PET-OMat-S (machine-learned potential) predicts that ZrTaCN (P3m1) has a cell volume of 46.74 Å³, a number of formula units Z of 1 and a volume per atom of 11.68 Å³.
DFT (r2SCAN) predicts that FeNiRh (I4mm) has a cell volume of 74.88 Å³ and a number of formula units Z of 2.
DFT (r2SCAN) gives LaTiPt6 (P4/mmm, tetragonal) a cell volume of 135.0 Å³, a number of formula units Z of 1 and a volume per atom of 16.87 Å³.
MACE-MPA-0 (machine-learned potential) gives TaNbS5 (Immm) a cell volume (28 atoms) of 706.1 Å³.